{"formula": "cubic Au3Ge2Si3P6", "sg": "I-43m", "case": "temperature: 300", "xc": "HSE06", "BTE-predicted c-direction phonon thermal conductivity κ_ph at 300 K in HSE06 [W/(m K)]": 0.50}
{"formula": "K4BeP2", "sg": "R-3m", "case": "temperature: 300", "xc": "HSE06+D3", "BTE-predicted c-direction phonon thermal conductivity κ_ph at 300 K in HSE06 [W/(m K)]": 1.85}
{"formula": "monoclinic CuCdAlTe3", "sg": "Cm", "case": "temperature: 300", "xc": "HSE06", "BTE-predicted c-direction phonon thermal conductivity κ_ph at 300 K in HSE06 [W/(m K)]": 4.87}